DFT results

ordered CdS0.6Se0.4 in I-4m2, uniaxially strained by -2% along [001]
functional: r2SCAN
wavenumber of the lowest-lying optical phonon at the Brillouin zone centre (negative if imaginary): 36.58 cm^-1

fluorine in R-3m
functional: HSE06+D3
wavenumber of the lowest-lying optical phonon at the Brillouin zone centre (negative if imaginary): 38.00 cm^-1

FeBiTe in P21/c
functional: PBE0
remark: doubtful: the cells may differ in a second way, such as a distortion that only some of them made, so their differences needn't come from the stated change
wavenumber of the lowest-lying optical phonon at the Brillouin zone centre (negative if imaginary): 70.77 cm^-1

GaSeI in P21/m
functional: HSE06+D3
wavenumber of the lowest-lying optical phonon at the Brillouin zone centre (negative if imaginary): 33.69 cm^-1

Ru7Ir in P4/mmm
functional: SevenNet-0 (machine-learned potential)
remark: doubtful: it relaxed to a cell whose proportions differ from the given one's by over 8%
wavenumber of the lowest-lying optical phonon at the Brillouin zone centre (negative if imaginary): -123.0 cm^-1

InPbO3 in P-31m
functional: LDA
wavenumber of the lowest-lying optical phonon at the Brillouin zone centre (negative if imaginary): 66.12 cm^-1

In2Al3PAs4 in I-4m2, at 6 GPa
functional: r2SCAN
wavenumber of the lowest-lying optical phonon at the Brillouin zone centre (negative if imaginary): 46.26 cm^-1
average high-frequency dielectric constant: 8.866
mean long-wavelength refractive index: 2.978

V4HfSiN2 in P-6m2
functional: SevenNet-0 (machine-learned potential)
wavenumber of the lowest-lying optical phonon at the Brillouin zone centre (negative if imaginary): 43.23 cm^-1

AgCd2InS4 in I-42m
functional: PBEsol
wavenumber of the lowest-lying optical phonon at the Brillouin zone centre (negative if imaginary): 43.23 cm^-1

scandium niobate in C2/m
functional: PBEsol
wavenumber of the lowest-lying optical phonon at the Brillouin zone centre (negative if imaginary): 82.17 cm^-1

TaNbPd3 in Cmcm, at the lattice parameters of TaNbAu3
functional: PBEsol
wavenumber of the lowest-lying optical phonon at the Brillouin zone centre (negative if imaginary): 64.16 cm^-1

Zr2CO in P4/mmm
functional: HSE06
wavenumber of the lowest-lying optical phonon at the Brillouin zone centre (negative if imaginary): 191.2 cm^-1

Heusler MnPd2Ge in Fm-3m
functional: HSE06
wavenumber of the lowest-lying optical phonon at the Brillouin zone centre (negative if imaginary): 98.48 cm^-1

CaCu2O4 in Pmna
functional: PET-OMAD-S (machine-learned potential)
wavenumber of the lowest-lying optical phonon at the Brillouin zone centre (negative if imaginary): 92.92 cm^-1
average κL at room temperature: 6.924 W/(m K)
direction-averaged lattice contribution to the thermal conductivity at room temperature with every element isotopically pure: 6.988 W/(m K)

CoAuP in P4/nmm
functional: r2SCAN
wavenumber of the lowest-lying optical phonon at the Brillouin zone centre (negative if imaginary): 27.76 cm^-1

Na3Li2I5 in Imm2
functional: PBEsol
wavenumber of the lowest-lying optical phonon at the Brillouin zone centre (negative if imaginary): 21.83 cm^-1
average high-frequency dielectric constant: 3.393
mean long-wavelength refractive index: 1.842

BaGd2Se3 in P-3m1
functional: PET-OMat-S (machine-learned potential)
remark: not the ground state
wavenumber of the lowest-lying optical phonon at the Brillouin zone centre (negative if imaginary): 71.86 cm^-1

AgZnPO4 in I-4, -1.6% biaxial strain in the (001) plane
functional: r2SCAN+D3(BJ)
wavenumber of the lowest-lying optical phonon at the Brillouin zone centre (negative if imaginary): 82.14 cm^-1
average high-frequency dielectric constant: 2.914
mean long-wavelength refractive index: 1.707
birefringence Δn (ne − no): -0.001

Y2Co2RhSn in C2/m, at the lattice parameters of Y2Co2RhGe
functional: PBEsol
wavenumber of the lowest-lying optical phonon at the Brillouin zone centre (negative if imaginary): 69.14 cm^-1

hcp Ni in P63/mmc, -1% biaxial strain in the (10-10) plane
functional: PBEsol
wavenumber of the lowest-lying optical phonon at the Brillouin zone centre (negative if imaginary): 145.4 cm^-1

Pt5Al in P-62m, on the lattice of Pt5In
functional: PBEsol
wavenumber of the lowest-lying optical phonon at the Brillouin zone centre (negative if imaginary): 55.29 cm^-1

Ra3BaO4 in Cmmm
functional: optPBE-vdW
wavenumber of the lowest-lying optical phonon at the Brillouin zone centre (negative if imaginary): 42.99 cm^-1

Ta2V3 in Fmmm
functional: r2SCAN
wavenumber of the lowest-lying optical phonon at the Brillouin zone centre (negative if imaginary): 57.21 cm^-1

ordered Cd0.6Hg0.4Se in R3m, +1% biaxial strain in (10-10), no Poisson relaxation
functional: PET-OMat-S (machine-learned potential)
wavenumber of the lowest-lying optical phonon at the Brillouin zone centre (negative if imaginary): 18.56 cm^-1